Calculated properties

When CsGdTe₃Zn [Cmcm, no. 63] is calculated with optB86b-vdW, the spin moment of Gd is 6.89 μB.